crystal & space group & functional & total spin moment [μB/formula unit] \\
\hline
BiO$_{3}$Rh & R-3, rhombohedral & HSE06 & 0.00 \\